* BaGa₂Al₄, film with its surfaces parallel to the (110) planes, thickness ≈ 9 Å, indices referred to the ordered cell, In substituted for the outermost Ga: WC vacuum work function 3.90 eV
* zinc-blende manganese telluride: HSE06+D3 maximum on-site magnetic moment 4.45 μ_B, saturation magnetisation μ_0M_s 0.00 T, energy gain of the FM state over the most stable alternative spin configuration -76 meV per magnetic atom; vs measured: MnTe (NiAs type, P63/mmc): ordered moment = 5 μB (for Mn)
* Rb₅Au₂Te (space group I4/mcm): DFT (r2SCAN) ε″ (interband, 0.5 eV) 2.4, ε″ (interband, 0.75 eV) 1.1, ε″ (interband, 1 eV) 0.93, ε″ (interband, 1.25 eV) 1.4, ε″ (interband, 1.5 eV) 2.7, ε″ (interband, 2 eV) 0.34
* Sc₆FeZn₅ (space group Immm): DFT (PBEsol) average DOS within approximately ±0.4 eV of the Fermi level 0.704 states/eV per atom